First-principles data

tetragonal Ni2Pt4PdMnFe4 in P4mm, tetragonal / PET-OMat-S (machine-learned potential) / volume of the conventional unit cell (12 atoms) 162.5 Å³
orthorhombic ThBa3Se7 in Imm2, orthorhombic / GGA-PBEsol / volume of the conventional unit cell (Z = 2) 672.3 Å³
tetragonal Ga4Cu3Ti in P4/mmm, tetragonal / MS-PBEl / volume of the conventional unit cell (Z = 1) 111.4 Å³
orthorhombic Cu2ScY in Amm2, orthorhombic / r²SCAN / volume of the conventional unit cell (Z = 2) 156.8 Å³
orthorhombic Si2P2S in Cmc21, orthorhombic / GGA-PBEsol / volume of the conventional unit cell (20 atoms) 391.3 Å³ / volume per atom 19.57 Å³
cubic CdMg in Pm-3m, cubic / MACE-MPA-0 (machine-learned potential) / volume of the conventional unit cell 42.87 Å³ / number of formula units Z 1 / volume per atom 21.43 Å³
rhombohedral SnCrMn2S6 in R3, rhombohedral / GGA-PBEsol / volume of the conventional unit cell (hexagonal axes, 30 atoms) 531.3 Å³
orthorhombic Ir2TaYSb2 in Pmn21, orthorhombic / r²SCAN / volume of the conventional unit cell 258.2 Å³ / number of atoms in the cell 12 / volume per atom 21.51 Å³
monoclinic Ca2Mg4PBi3 in Cm, monoclinic / DFT-LDA / volume of the conventional unit cell 533.2 Å³ / number of atoms in the cell 20 / volume per atom 26.66 Å³
ZrNbAlC in P63mc / HSE / volume of the conventional unit cell 125.0 Å³ / number of formula units Z 2
rock-salt CaO in Fm-3m / rigid-ion Morse (force field) / volume of the conventional unit cell 108.9 Å³ / number of atoms in the cell 8
cubic zirconium disulfide (ZrS2) in Fd-3m, cubic / r²SCAN / volume of the conventional unit cell 1144 Å³ / number of formula units Z 16
tetragonal KC in I41/acd, tetragonal / PET-OMAD-S (machine-learned potential) / volume of the conventional unit cell (32 atoms) 816.6 Å³
tetragonal MgPb2SeTe2 in I4mm, tetragonal / GGA-PBE / volume of the conventional unit cell 370.8 Å³ / number of atoms in the cell 12
orthorhombic Ti3HfCN3 in Amm2, orthorhombic / GGA-PBEsol / volume of the conventional unit cell 160.3 Å³ / number of atoms in the cell 16
tetragonal Ni2RuGe3 in P4/mmm, tetragonal / GGA-PBEsol / volume of the conventional unit cell (Z = 1) 77.31 Å³ / volume per atom 12.89 Å³
monoclinic Zn3Ge3P3SbAs2 in Cm, monoclinic / MACE-MPA-0 (machine-learned potential) / volume of the conventional unit cell 550.0 Å³ / number of formula units Z 2 / volume per atom 22.92 Å³
TiTaSTe3 in P3m1 / r2SCAN+rVV10 / volume of the conventional unit cell 152.9 Å³ / number of formula units Z 1
Zr2AlSn in P21/m / r²SCAN / volume of the conventional unit cell 171.4 Å³ / number of formula units Z 2
cubic Zn2AuRu in Fm-3m, cubic / HSE / volume of the conventional unit cell (Z = 4) 228.3 Å³ / volume per atom 14.27 Å³
hexagonal Nb2CSi in P63/mmc, hexagonal / HSE12 / volume of the conventional unit cell (Z = 2) 109.1 Å³
tetragonal IrNa3B in P4/nmm, tetragonal / r²SCAN / volume of the conventional unit cell (Z = 4) 508.4 Å³
tetragonal Lu4Si3GeS4 in I-42m, tetragonal / GGA-PBEsol / volume of the conventional unit cell 442.1 Å³ / number of formula units Z 2
BaAgS2 in Cmcm / DFT-LDA / volume of the conventional unit cell 396.9 Å³ / number of formula units Z 4
Hf3CrN4 in R-3m / GGA-PBEsol / volume of the conventional unit cell (hexagonal axes, Z = 3) 253.6 Å³
cubic Laves phase Mo2Hf / GGA-PBEsol / volume of the conventional unit cell (24 atoms) 420.2 Å³
BaNbP2O8 in C2/m / WC / volume of the conventional unit cell 341.0 Å³ / number of atoms in the cell 24
Mg3PtAu2 in P4/mmm / GGA-PBEsol / volume of the conventional unit cell 99.78 Å³ / number of formula units Z 1 / volume per atom 16.63 Å³
rhombohedral Al3ScO6 in R3, rhombohedral / r²SCAN / volume of the conventional unit cell (hexagonal axes) 275.7 Å³ / number of atoms in the cell 30
diamond-cubic Ge in Fd-3m / DFT-LDA / volume of the conventional unit cell (8 atoms) 177.6 Å³ / volume per atom 22.21 Å³
CaY2Te4 in Fd-3m / r2SCAN+rVV10 / volume of the conventional unit cell (Z = 8) 2126 Å³
ScTe in P63/mmc / GGA-PBEsol / volume of the conventional unit cell (Z = 4) 195.3 Å³